Calculated properties

With GGA-PBEsol, we obtain for monoclinic Cd₂Si₂P₃Bi [C2] a unit cell volume of 373.7 Å³ and a number of atoms in the cell of 16.